Calculated properties

Task: estimate the GGA-PBEsol result for Cu3Au-type VPt3.
Answer: total magnetic moment 1.25 μB per formula unit

Task: estimate the r2SCAN meta-GGA result for BaLaFe7Co in P-3m1 (remark: the magnetic order is undecided).
Answer: total magnetic moment 19.43 μB per formula unit

Q: What does r2SCAN meta-GGA give for Th2PuS3 in C2/m?
A: The total magnetic moment is 0.00 μB per formula unit.

Task: estimate the optB86b-vdW result for Ga(NH3)2F3 in C2/m.
Answer: total magnetic moment 0.00 μB per formula unit

Q: What does r2SCAN meta-GGA give for La2Mn2Co13Br2 in P321 (remark: the magnetic order is undecided)?
A: The total magnetic moment is 28.61 μB per formula unit.

Q: What does r2SCAN meta-GGA give for Hf4Mo4B16H in P3m1?
A: The total magnetic moment is 0.00 μB per formula unit.

Q: What does AM05 give for TiAgAl2 in Fm-3m?
A: The total magnetic moment is 0.00 μB per formula unit.

Task: estimate the GGA-PBEsol result for MnFe3Co in Cmmm (remark: another spin order may be lower).
Answer: total magnetic moment 9.50 μB per formula unit

Task: estimate the r2SCAN meta-GGA result for MgPt5As in P4/mmm.
Answer: total magnetic moment 0.00 μB per formula unit

Q: What does r²SCAN+D4 give for ScCl3 in P63/m?
A: The total magnetic moment is 0.00 μB per formula unit.

Task: estimate the HSE06 hybrid DFT result for cubic double perovskite barium gadolinium niobate.
Answer: total magnetic moment 7.0 μB per formula unit

Task: estimate the r²SCAN+U result for Ga4V2O9 in P-3c1.
Answer: total magnetic moment 0.00 μB per formula unit

Task: estimate the r2SCAN meta-GGA result for YAuGe in P63mc.
Answer: total magnetic moment 0.00 μB per formula unit

Task: estimate the HSE06 hybrid DFT result for beta-cobalt dihydroxide.
Answer: total magnetic moment 0.00 μB per formula unit

Q: What does r²SCAN+rVV10 give for Fe7Ni in Fm-3m (remark: not the ground state)?
A: The total magnetic moment is 20.32 μB per formula unit.

Task: estimate the r2SCAN meta-GGA result for Al3BC in P63mc.
Answer: total magnetic moment 0.00 μB per formula unit

Task: estimate the r2SCAN meta-GGA result for Cr2InSi in P1.
Answer: total magnetic moment 0.02 μB per formula unit

Task: estimate the GGA-PBEsol result for HfZr2VN4 in P2/m (remark: another spin order may be lower).
Answer: total magnetic moment 1.04 μB per formula unit

Q: What does r2SCAN meta-GGA give for CeOs4B4 in P42/n?
A: The total magnetic moment is 0.00 μB per formula unit.

Q: What does GGA-PBE give for CsKIBr in Pmma?
A: The total magnetic moment is 0.00 μB per formula unit.

Task: estimate the r2SCAN meta-GGA result for MgCu2-type SrAl2.
Answer: total magnetic moment 0.00 μB per formula unit

Q: What does AM05 give for MoGa3 in Pm-3m (remark: another spin order may be lower)?
A: The total magnetic moment is 0.87 μB per formula unit.

Q: What does r2SCAN meta-GGA give for Sr2OsC2 in P-3m1?
A: The total magnetic moment is 0.00 μB per formula unit.

Task: estimate the r2SCAN meta-GGA result for BaGe2O4 in P3.
Answer: total magnetic moment 0.00 μB per formula unit

Task: estimate the r2SCAN meta-GGA result for PaOTe in P4/nmm.
Answer: total magnetic moment 1.00 μB per formula unit

Task: estimate the r2SCAN meta-GGA result for Zr5Al6 in Cmmm.
Answer: total magnetic moment 0.00 μB per formula unit

Task: estimate the r2SCAN meta-GGA result for Rb2K4Cr2O7 in P21/c.
Answer: total magnetic moment 0.00 μB per formula unit

Q: What does r2SCAN meta-GGA give for Ti4ON in I41md?
A: The total magnetic moment is 0.00 μB per formula unit.

Task: estimate the r2SCAN meta-GGA result for Ti4Fe5Co7 in P-43m.
Answer: total magnetic moment 22.2 μB per formula unit

Q: What does GGA-PBEsol give for manganese monotelluride in Fm-3m (remark: not the ground state)?
A: The total magnetic moment is 4.21 μB per formula unit.

Q: What does GGA-PBEsol give for Nb3VSe4Te4 in P3m1 (remark: another spin order may be lower)?
A: The total magnetic moment is 0.79 μB per formula unit.

Q: What does r²SCAN+rVV10 give for Sc4BS3 in Cmmm?
A: The total magnetic moment is 0.00 μB per formula unit.